Computed values

crystal, symmetry, system, method, Sommerfeld coefficient γ [mJ/(mol K²)], observed
V4Fe4Ir5, I4/m, -, PBEsol+DMFT, 43.38, -
LaYPd2, Fm-3m, -, PBEsol+DMFT, 6.356, -
HfMn4W, F-43m, +4.5% uniaxial strain along [111], PBEsol+DMFT, 41.760, -
FeGe2Mn, P4/mmm, -, PBEsol+DMFT, 16.784, -
AlAuTi, P6_3/mmc, -, PBEsol+DMFT, 12.900, -
FeSi, Pm-3m, -, PBEsol+DMFT, 1.960, "FeSi (cubic, P213): Sommerfeld coefficient = 5.1 mJ/(mol K²) (linear term below 0.1 K, from defect-induced carriers)"
Co4NiSc5, P4/mmm, +1.6% uniaxial strain along [100], PBEsol+DMFT, 27.29, -
CoCuGe, P-62m, -, PBEsol+DMFT, 3.411, -
Co3NPd, Pm-3m, -, PBEsol+DMFT, 121.90, -
CoNi, C2/m, "(001) surface, 11.3 Å film", PBEsol+DMFT, 51.04, -
CaCo2Si2, I4/mmm, +2% uniaxial strain along [110], PBEsol+DMFT, 6.375, -
Ge2Nb2Ti, P4/mbm, -, PBEsol+DMFT, 3.955, -
Co2Ge4Nb3, C2/m, -, PBEsol+DMFT, 32.706, -
AgCoCuNi, Pmm2, +0.5% uniaxial strain along [001], PBEsol+DMFT, 100.40, -
BiSe2Ti, P-6m2, "(11-20) facet, 7.0 Å film", PBEsol+DMFT, 5.652, -
CoPtNi2, P4/mmm, -, PBEsol+DMFT, 72.68, -